| compound | space group | case | theory | result |
|---|---|---|---|---|
| iron hafnium germanide Fe2HfGe | Fm-3m | - | DFT-r2SCAN | S_vib at 50 K 5.2 J/(mol K); S_vib at 100 K 27.2 J/(mol K); S_vib at 200 K 74.4 J/(mol K); S_vib at 298 K 109.2 J/(mol K); S_vib at 600 K 175.6 J/(mol K); S_vib at 1000 K 226.0 J/(mol K) |
| Sc2RuGa2 intermetallic | C2/m | - | DFT-r2SCAN | energy above the hull (EAH) 84 meV/atom; energy of cohesion 4.63 eV atom⁻¹; D(E_F) 0.39 per eV per atom; bare Sommerfeld coefficient 4.65 mJ/(mol K²); mass per unit volume 6.07 g/cm³ |
| TiAu5 intermetallic | Cmmm | at a pressure of 15 GPa | PBEsol+DMFT | electronic heat capacity coefficient 20.610 mJ/(mol K²) |
| Co5Ni4 intermetallic | I4/mmm | under +2.25% shear between [001] and [110] | PBEsol+DMFT | electronic heat capacity coefficient 193.41 mJ/(mol K²) |
| ordered Sn0.2Ge0.8Se | C2/m | - | DFT-r2SCAN | energy above the hull (EAH) 99 meV/atom; energy of cohesion 3.32 eV atom⁻¹; D(E_F) 0.002 per eV per atom; bare Sommerfeld coefficient 0.010 mJ/(mol K²); mass per unit volume 5.74 g/cm³; formation energy E_f calculated with spin–orbit coupling (SOC) -0.179 eV atom⁻¹ |
| Sr2Zn6In intermetallic | P-3m1 | - | DFT-r2SCAN | energy above the hull (EAH) 78 meV/atom; energy of cohesion 1.89 eV atom⁻¹; D(E_F) 0.40 per eV per atom; bare Sommerfeld coefficient 8.37 mJ/(mol K²); mass per unit volume 5.97 g/cm³ |
| ordered Mg0.25Hg0.75Te | P-43m | - | r2SCAN+rVV10 | S_vib at 50 K 27.4 J/(mol K); S_vib at 100 K 51.2 J/(mol K); S_vib at 200 K 81.6 J/(mol K); S_vib at 298 K 100.8 J/(mol K); S_vib at 600 K 135.0 J/(mol K); S_vib at 1000 K 160.4 J/(mol K) |
| scandium aluminum nitride Sc2AlN3 | P21/m | - | PET-OMAD-S (machine-learned potential) | frequency of the lowest Γ-point optical mode (negative values denote imaginary frequencies) 173.9 cm⁻¹; α_V/3 (300 K) 8.453 ×10⁻⁶ K⁻¹; average Grüneisen parameter at 300 K 1.832; C_p at 300 K 111.42 J/(mol K); S at 298.15 K 87.00 J/(mol K) |
| Ca2Pd3Ge | R-3m | - | DFT-r2SCAN | energy above the hull (EAH) 0.0 meV/atom; energy of cohesion 4.20 eV atom⁻¹; D(E_F) 0.27 per eV per atom; bare Sommerfeld coefficient 3.78 mJ/(mol K²); mass per unit volume 6.99 g/cm³ |
| NbCo8 intermetallic | I4/mmm | - | DFT-r2SCAN | energy above the hull (EAH) 89 meV/atom; energy of cohesion 4.85 eV atom⁻¹; D(E_F) 0.82 per eV per atom; bare Sommerfeld coefficient 17.46 mJ/(mol K²); mass per unit volume 9.08 g/cm³ |
| Ti4HfSiN2 | P-6m2 | - | PBEsol+DMFT | electronic heat capacity coefficient 13.264 mJ/(mol K²) |
| Mo2NiIr intermetallic | Pmm2 | - | DFT-r2SCAN | energy above the hull (EAH) 34 meV/atom; energy of cohesion 5.91 eV atom⁻¹; D(E_F) 0.68 per eV per atom; bare Sommerfeld coefficient 6.44 mJ/(mol K²); mass per unit volume 13.19 g/cm³; formation energy E_f calculated with spin–orbit coupling (SOC) -0.155 eV atom⁻¹ |
| CaCu5-type YCu5 | P6/mmm | - | DFT-r2SCAN | energy above the hull (EAH) 0.0 meV/atom; energy of cohesion 4.13 eV atom⁻¹; D(E_F) 0.47 per eV per atom; bare Sommerfeld coefficient 6.60 mJ/(mol K²); mass per unit volume 7.74 g/cm³ |
| FeP (iron monophosphide) | I4/mmm | - | PBEsol+DMFT | electronic heat capacity coefficient 22.32 mJ/(mol K²) |
| MgInSn2 intermetallic | P4/mmm | - | DFT-r2SCAN | energy above the hull (EAH) 133 meV/atom; energy of cohesion 2.62 eV atom⁻¹; D(E_F) 0.45 per eV per atom; bare Sommerfeld coefficient 4.28 mJ/(mol K²); mass per unit volume 6.23 g/cm³; formation energy E_f calculated with spin–orbit coupling (SOC) 0.037 eV atom⁻¹ |
| Ni7GeSb2 | I4/mmm | - | DFT-r2SCAN | energy above the hull (EAH) 78 meV/atom; energy of cohesion 4.28 eV atom⁻¹; D(E_F) 0.29 per eV per atom; bare Sommerfeld coefficient 6.9 mJ/(mol K²); mass per unit volume 8.82 g/cm³; formation energy E_f calculated with spin–orbit coupling (SOC) -0.120 eV atom⁻¹ |
| Li16Nb2ON8 | R-3 | - | DFT-r2SCAN | heat capacity at constant volume (50 K) 24 J/(mol K); heat capacity at constant volume (100 K) 122 J/(mol K); heat capacity at constant volume (200 K) 343 J/(mol K); heat capacity at constant volume (298 K) 475 J/(mol K); heat capacity at constant volume (600 K) 613 J/(mol K); heat capacity at constant volume (1000 K) 651 J/(mol K) |
| LaSc2Ga3 intermetallic | P4/mmm | - | DFT-r2SCAN | energy above the hull (EAH) 80 meV/atom; energy of cohesion 4.04 eV atom⁻¹; D(E_F) 0.44 per eV per atom; bare Sommerfeld coefficient 6.18 mJ/(mol K²); mass per unit volume 5.74 g/cm³ |
| niobium molybdenum indium carbide NbMoInC | P-3m1 | - | PBEsol+DMFT | electronic heat capacity coefficient 5.412 mJ/(mol K²) |
| TiAl5 intermetallic | Cmmm | (010) surface, 12.5 Å slab | PBEsol+DMFT | electronic heat capacity coefficient 8.076 mJ/(mol K²) |
| La2Ir2Al intermetallic | Cmce | - | DFT-r2SCAN | energy above the hull (EAH) 30 meV/atom; energy of cohesion 5.99 eV atom⁻¹; D(E_F) 0.79 per eV per atom; bare Sommerfeld coefficient 9.35 mJ/(mol K²); mass per unit volume 10.25 g/cm³; formation energy E_f calculated with spin–orbit coupling (SOC) -0.834 eV atom⁻¹ |
| Pd5ZnAl2 | I4/mmm | - | DFT-r2SCAN | energy above the hull (EAH) 60 meV/atom; energy of cohesion 4.35 eV atom⁻¹; D(E_F) 0.33 per eV per atom; bare Sommerfeld coefficient 6.24 mJ/(mol K²); mass per unit volume 9.43 g/cm³ |
| niobium tantalum indium carbide NbTaInC | P-3m1 | - | PBEsol+DMFT | electronic heat capacity coefficient 4.000 mJ/(mol K²) |
| Fe7Pt intermetallic | Im-3m | - | DFT-r2SCAN | S_vib at 50 K 10.4 J/(mol K); S_vib at 100 K 54.4 J/(mol K); S_vib at 200 K 148.8 J/(mol K); S_vib at 298 K 218.4 J/(mol K); S_vib at 600 K 351.2 J/(mol K); S_vib at 1000 K 452.0 J/(mol K) |